Calculated properties

MgZn2SSe2 (space group Cmc21) by PET-MAD-S 1.6 (machine-learned potential) → conventional cell volume 546.7 Å³, number of atoms in the cell 24
strontium zincate (space group Cmcm) by r2SCAN meta-GGA → unit cell volume (Z = 4) 255.8 Å³
Ag₂S₃Si (space group Cmc2₁) by r2SCAN+rVV10 → cell volume 501.1 Å³, number of formula units Z 4, volume per atom 20.88 Å³
BaFGaMg₂O₄ (space group I4/mcm) by r2SCAN meta-GGA → volume of the conventional unit cell (Z = 4) 425.7 Å³
O₆ReTa (space group P1) by r2SCAN meta-GGA → volume of the conventional unit cell 108.5 Å³, number of formula units Z 1
Ca3PbF8 (space group Pm-3m) by BLYP → volume of the conventional unit cell (Z = 1) 183.7 Å³, volume per atom 15.31 Å³
MnF4 (space group Cmce) by r2SCAN+U → volume of the unit cell (20 atoms) 234.0 Å³
Sm16MoZn7Sb32 (space group I-42m) by r2SCAN+rVV10 → cell volume V (Z = 2) 3006 Å³, volume per atom 26.84 Å³
K2AsH (space group Cmcm) by r2SCAN meta-GGA → unit-cell volume 503.0 Å³, number of atoms in the cell 16
KPbSb (space group P6₃mc) by AM05 → volume of the unit cell 227.2 Å³, number of formula units Z 2
Ge₂Y₂Zr (space group P4/mbm) by r2SCAN meta-GGA → cell volume V (Z = 2) 229.4 Å³
MgPd₃Sn (space group Cmcm) by r2SCAN meta-GGA → conventional cell volume 325.8 Å³, number of atoms in the cell 20, volume per atom 16.29 Å³